DFT results

formula	symmetry	functional	volume of the conventional unit cell [Å³]	number of formula units Z
hafnium tritelluride (HfTe3)	P2_1/m	optB86b-vdW	229.8	2